DFT results

## Cu2HfS2Se (C2/m)
MACE-MPA-0 (machine-learned potential) results
conventional cell volume: 489.9 Å³
number of atoms in the cell: 24

## beta-tin germanium
GFN1-xTB (tight binding) results
conventional cell volume (4 atoms): 76.84 Å³

## Mo4IrRhCu2 (P4/mmm)
mBEEF results
cell volume V: 110.8 Å³
number of formula units Z: 1
volume per atom: 13.85 Å³

## zinc blende gallium monophosphide (F-43m)
LDA results
volume of the unit cell: 160.6 Å³
number of formula units Z: 4

## NbMo (Cmmm)
MACE-MPA-0 (machine-learned potential) results
unit cell volume: 67.13 Å³
number of atoms in the cell: 4

## MnFeP2 (Pmn21)
GGA-PBEsol results
unit cell volume (Z = 2): 88.15 Å³

## carborundum (SiC) (R3m)
PET-OMAD-S (machine-learned potential) results
cell volume (hexagonal axes): 259.1 Å³
number of atoms in the cell: 24

## NaCl-type strontium monoxide
rev-vdW-DF2 results
cell volume: 137.0 Å³
number of formula units Z: 4

## NiIn2SnBi (P3m1)
HSE results
unit cell volume (5 atoms): 123.3 Å³

## Sr2HfZrO6 (P4/mcc)
r²SCAN results
volume of the conventional unit cell: 275.9 Å³
number of atoms in the cell: 20

## C (Fd-3m)
PW91 results
unit cell volume: 45.53 Å³
number of atoms in the cell: 8

## CuCdAlS3 (Cm)
HSE results
unit-cell volume: 249.0 Å³
number of atoms in the cell: 12
volume per atom: 20.75 Å³